DFT results

Formula & Space group & System & Theory & Cubic forces at classical thermal displacements percent of harmonic & Four phonon percent of heat carrying phonons scattering & Tunnelling percent of conductivity \\
\hline
CoB$_{2}$O$_{4}$ & C2/c & 300 K & r2SCAN+U & 11 & 8 & 3 \\